Calculated properties

crystal; symmetry; method; result
In1 N3 Sc2; Immm; PET-OMAD-S+D3(BJ) (machine-learned potential); cell volume (12 atoms) 136.0 Å³
C2 N2 Ni1 Se2; C2/m; rev-vdW-DF2; unit cell volume (14 atoms) 241.5 Å³
Mg2P2Se6; R-3; vdW-DF-cx; unit cell volume (hexagonal axes, 30 atoms) 706.5 Å³
Lu2 O2 S1; P6_3/mmc; r2SCAN meta-GGA; cell volume (Z = 2) 154.0 Å³